Simulation summary

strontium zinc zirconium sulfide (Sr2ZnZrS5) (Cmc21, No. 36) by HSE06 + SOC -> thermopower S (undoped, a direction, 900 K) -698 uV/K, undoped b-axis Seebeck coefficient at 900 K 967 uV/K
barium yttrium oxide (Pnma, No. 62), interstitial Y by DD-RSH-CAM (remark: further charges may be stable) -> 0–0 transition energy for hole capture starting from charge state +2 5.33 eV, structural relaxation energy after a defect of charge +2 captures a hole 0.93 eV, mean phonon energy ħω for hole capture at q = +2 54 meV, ΔEb (classical, nonradiative hole capture, q = +2) 5.22 eV, vertical emission energy for radiative hole capture by the +2 state 4.41 eV, PL band width W(300 K) for hole capture by the +2 state 0.60 eV